First-principles data

Calculations on Ba2CuHfSe5 in Cmc21, orthorhombic with r2SCAN+rVV10 yield a conventional cell volume (Z = 4) of 970.9 Å³ and a volume per atom of 26.97 Å³.
With r2SCAN+rVV10, we obtain for AgCuZnSnTe4 in I-4, tetragonal a unit cell volume of 477.1 Å³ and a number of atoms in the cell of 16.